GGA-PBEsol predicts that V2NbMo [P4/mmm] (on the lattice of V2NbFe) has a softest optical mode frequency at q = 0 (negative if unstable) of 138.5 cm^-1.
MEAM (force field) gives orthorhombic Ni₂Ti [Cmcm, #63] (-1% uniaxial strain parallel to [010]) (remark: doubtful: it relaxed to a cell whose proportions differ from the given one's by over 8%) a softest optical mode frequency at q = 0 (negative if unstable) of 129.6 cm^-1.
SevenNet-0 (machine-learned potential) gives tetragonal NiVBaP₂ [I4̄m2, #119] (under biaxial strain of +1.6% in the (110) plane, other dimensions fixed) a softest optical mode frequency at q = 0 (negative if unstable) of 73.70 cm^-1.
HSE predicts that PbCd3S4 [Cm] (on the lattice of PbCd3Se4) has a softest optical mode frequency at q = 0 (negative if unstable) of 34.42 cm^-1.
PET-OMat-S (machine-learned potential) predicts that hexagonal Ta₂SiB [P6₃/mmc, #194] has a softest optical mode frequency at q = 0 (negative if unstable) of 78.68 cm^-1.
LDA gives orthorhombic ordered In₀.₅Al₀.₅Bi [Pmmn, #59] a softest optical mode frequency at q = 0 (negative if unstable) of 13.55 cm^-1.
EAM (force field) gives monoclinic MoW₂Ta₃ [P2/m, #10] a softest optical mode frequency at q = 0 (negative if unstable) of 79.32 cm^-1.
HSE03 gives barium monoferrite (Fe₂BaS₄) [I4/m, #87] a softest optical mode frequency at q = 0 (negative if unstable) of -47.41 cm^-1.
HISS gives tetragonal TlTa₃ [P4/mmm, #123] (under 4.5 GPa pressure) a softest optical mode frequency at q = 0 (negative if unstable) of 119.2 cm^-1.
GGA-PBEsol predicts that rhombohedral HfSnO₃ [R3m, #160] has a softest optical mode frequency at q = 0 (negative if unstable) of 121.2 cm^-1, a mean high-frequency relative permittivity of 5.846, a zero-frequency electronic refractive index (directional average) of 2.418 and a Δn (ne − no) of -0.083.
r²SCAN predicts that V2Al [Cmcm] (+3% biaxial strain in the (010) plane) has a softest optical mode frequency at q = 0 (negative if unstable) of 128.7 cm^-1.
HISS gives tetragonal Ga₂CoNb [P4/mmm, #123] a softest optical mode frequency at q = 0 (negative if unstable) of 118.3 cm^-1.